| Formula | Space group | Method | Result |
|---|---|---|---|
| Sr4CaY3Te8 | R-3m | r2SCAN+rVV10 | Fermi-level density of states g(EF) in the presence of SOC 0.40 per eV per atom |
| hexagonal In3Ir2RhY3 | P-62m | r2SCAN meta-GGA | Fermi-level density of states g(EF) in the presence of SOC 0.60 per eV per atom |
| rhombohedral SnPd2IrSc4 | R-3m | r2SCAN meta-GGA | Fermi-level density of states g(EF) in the presence of SOC 0.53 per eV per atom |
| Remeika phase Sn13Co4Nd3 | Pm-3n | r2SCAN meta-GGA | Fermi-level density of states g(EF) in the presence of SOC 0.36 per eV per atom |
| tetragonal SnPt12Y3 | P4/mmm | r2SCAN meta-GGA | Fermi-level density of states g(EF) in the presence of SOC 0.69 per eV per atom |
| rhombohedral CuIr2Sc4 | R-3m | r2SCAN meta-GGA | Fermi-level density of states g(EF) in the presence of SOC 0.60 per eV per atom; cohesive energy including spin-orbit coupling 5.45 eV atom⁻¹ |
| Sc2MnPt9 | P4/mmm | r2SCAN meta-GGA | Fermi-level density of states g(EF) in the presence of SOC 0.80 per eV per atom; cohesive energy including spin-orbit coupling 5.68 eV atom⁻¹ |
| hexagonal AuNb4B2S | P-6m2 | r2SCAN meta-GGA | Fermi-level density of states g(EF) in the presence of SOC 0.48 per eV per atom |
| tetragonal SnCeOS2 | P4/nmm | r2SCAN meta-GGA | Fermi-level density of states g(EF) in the presence of SOC 0.87 per eV per atom |
| tetragonal Al2ZnPtCa | I4mm | r2SCAN meta-GGA | Fermi-level density of states g(EF) in the presence of SOC 0.46 per eV per atom; cohesive energy including spin-orbit coupling 3.88 eV atom⁻¹ |
| hexagonal Al6Pt4Ba | P-6m2 | r2SCAN meta-GGA | Fermi-level density of states g(EF) in the presence of SOC 0.35 per eV per atom |
| monoclinic RuHfCa2O6 | P21/c | r2SCAN meta-GGA | Fermi-level density of states g(EF) in the presence of SOC 0.09 per eV per atom; cohesive energy including spin-orbit coupling 6.17 eV atom⁻¹ |
| TaMn4Ru | F-43m | r2SCAN meta-GGA | Fermi-level density of states g(EF) in the presence of SOC 0.65 per eV per atom; cohesive energy including spin-orbit coupling 4.42 eV atom⁻¹ |
| Co2Rh5Pt2 | C2/m | r2SCAN meta-GGA | Fermi-level density of states g(EF) in the presence of SOC 1.04 per eV per atom; cohesive energy including spin-orbit coupling 5.12 eV atom⁻¹ |
| YIrB4 | I4/mmm | r2SCAN meta-GGA | Fermi-level density of states g(EF) in the presence of SOC 0.14 per eV per atom; cohesive energy including spin-orbit coupling 6.57 eV atom⁻¹ |
| Sr2Ni3PtGe4 | P-4m2 | r2SCAN meta-GGA | Fermi-level density of states g(EF) in the presence of SOC 0.53 per eV per atom |
| tetragonal Pt2MnHf | P4/mmm | r2SCAN meta-GGA | Fermi-level density of states g(EF) in the presence of SOC 0.44 per eV per atom; cohesive energy including spin-orbit coupling 5.79 eV atom⁻¹ |
| tetragonal ZnAu6Sb | P4/mmm | r2SCAN meta-GGA | Fermi-level density of states g(EF) in the presence of SOC 0.34 per eV per atom |
| orthorhombic Pt6Fe5Cr | Cmmm | r2SCAN meta-GGA | Fermi-level density of states g(EF) in the presence of SOC 0.62 per eV per atom; cohesive energy including spin-orbit coupling 5.12 eV atom⁻¹ |
| monoclinic IrYSi | P21/c | r2SCAN meta-GGA | Fermi-level density of states g(EF) in the presence of SOC 0.27 per eV per atom; cohesive energy including spin-orbit coupling 6.15 eV atom⁻¹ |
| tetragonal IrCoYSi2 | I-4m2 | r2SCAN meta-GGA | Fermi-level density of states g(EF) in the presence of SOC 0.37 per eV per atom; cohesive energy including spin-orbit coupling 5.84 eV atom⁻¹ |
| orthorhombic IrCoSi | Pnma | r2SCAN meta-GGA | Fermi-level density of states g(EF) in the presence of SOC 0.47 per eV per atom; cohesive energy including spin-orbit coupling 5.67 eV atom⁻¹ |
| La2Ag3SnSe6 | C2/m | r2SCAN+rVV10 | Fermi-level density of states g(EF) in the presence of SOC 0.37 per eV per atom |
| tetragonal Cu4IrY5 | P4/mmm | r2SCAN meta-GGA | Fermi-level density of states g(EF) in the presence of SOC 0.68 per eV per atom; cohesive energy including spin-orbit coupling 4.59 eV atom⁻¹ |
| tetragonal Bi5YLa4 | I4/m | r2SCAN+rVV10 | Fermi-level density of states g(EF) in the presence of SOC 0.17 per eV per atom |
| Sc2HfS4 | Cmmm | r2SCAN meta-GGA | Fermi-level density of states g(EF) in the presence of SOC 0.41 per eV per atom; cohesive energy including spin-orbit coupling 5.73 eV atom⁻¹ |
| tetragonal AuHf2ScN | P4/mmm | r2SCAN meta-GGA | Fermi-level density of states g(EF) in the presence of SOC 0.31 per eV per atom |
| Ca2Pt6Ge | C2/m | r2SCAN meta-GGA | Fermi-level density of states g(EF) in the presence of SOC 0.32 per eV per atom |
| orthorhombic CdPt3 | Cmmm | r2SCAN meta-GGA | Fermi-level density of states g(EF) in the presence of SOC 0.75 per eV per atom |
| orthorhombic Sn2Ca | Cmmm | r2SCAN meta-GGA | Fermi-level density of states g(EF) in the presence of SOC 0.36 per eV per atom |
| TiPdAu6 | C2/m | r2SCAN meta-GGA | Fermi-level density of states g(EF) in the presence of SOC 0.55 per eV per atom |
| monoclinic TiPd2Te3 | P21/m | r2SCAN+rVV10 | Fermi-level density of states g(EF) in the presence of SOC 0.69 per eV per atom |